Computed values

Formula; Symmetry; Case; Method; Remark; Result
CaY2F8; Fmm2; electrons; HSE06 + SOC; -; "Seebeck coefficient at 600 K (doping 1e+18 per cm³) -521 μV/K; Seebeck coefficient at 600 K (doping 1e+19 per cm³) -324 μV/K; Seebeck coefficient at 600 K (doping 1e+20 per cm³) -144 μV/K"
ClGdO4S; P2_1/c; -; r2SCAN; -; "electrons per atom (filled shells, Cl 3p) 5.5; band centre from the valence band top (filled shells, Cl 3p) -1.52 eV; electrons per atom (filled shells, O 2p) 4.8; band centre from the valence band top (filled shells, O 2p) -3.69 eV"
MgO6WZr; P4_2nm; at 300 K; r2SCAN; -; "isochoric heat capacity 2.67 MJ/(m³ K); cubic forces at classical thermal displacements percent of harmonic 14"
CuNiTe; P4/nmm; -; PBEsol; -; calculated band gap 0.0 eV
a-Si0.8P0.2O2.1/4H-SiC interface; -; -; r2SCAN with hybrid band edges; "a learned potential made the glass; this method failed a lab check: barrier for electrons"; electron barrier 3.61 eV
CeCuSb2; P4/nmm; -; r2SCAN; -; "electrons per atom (filled shells, Ce 5d) 2.3; band centre from the Fermi level (filled shells, Ce 5d) -2.75 eV; electrons per atom (filled shells, Ce 4f) 1.2; band centre from the Fermi level (filled shells, Ce 4f) -0.39 eV; electrons per atom (filled shells, Cu 3d) 9.8; band centre from the Fermi level (filled shells, Cu 3d) -3.12 eV"
Ba2Bi4PdRh; Amm2; -; r2SCAN+rVV10; -; "reflectance (450 nm) 42 %; reflectance (550 nm) 44 %; reflectance (633 nm) 49 %; reflectance (650 nm) 50 %"
CoNb4Se8; P6_3/mmc; -; r2SCAN; -; "density 6.63 g/cm³; energy above competing phases -9 meV/atom; cohesive energy 4.85 eV/atom; states at Fermi level 0.31 per eV per atom"
Al2Mg2Tl; P2/m; -; PBEsol; without LO-TO splitting; highest zone-center phonon 347 cm⁻¹
Na2O7Tc3; P-1; -; r2SCAN; -; formation energy -1.7 eV per atom
Mg2O8V3; C2/m; -; r2SCAN+U shifted to the HSE06 gap; -; "calculated onset above band gap 0.34 eV; onset of direct absorption at 10 per μm 2.93 eV; direct absorption at 589 nm 0.00 per μm; efficiency of an ideal solar cell 0.5 μm thick by direct absorption 8.6 %"
Ir3La2P4Zn; P-4m2; -; r2SCAN; -; "plasma frequency 4.13 eV; rms Fermi velocity 5.88 ×10⁵ m/s; resistivity times mean free path 17.5 ×10⁻¹⁶ Ω m²; lowest plasma frequency 2.80 eV; highest plasma frequency 4.65 eV; resistivity times mean free path along best axis 14.0 ×10⁻¹⁶ Ω m²"
N8Ti7Zr; Fm-3m; As in dilute solid solution; r2SCAN; -; "heat of solution of As on N's site 2.12 eV; heat of solution of As on N's site at saturation 3.80 eV; change of volume by one atom of As on N's site 14.3 Å³"
AlGa6Mg2; Amm2; -; r2SCAN; -; calculated band gap 0.0 eV
AlIn2N4Y; P-42m; -; TM; -; volume 15 Å³ per atom
D019 WCo3; P63/mmc; -; r2SCAN; -; "thermal expansion at 300 K (a) 8.7 ppm/K; thermal expansion at 300 K (b) 8.7 ppm/K; thermal expansion at 300 K (c) 8.7 ppm/K"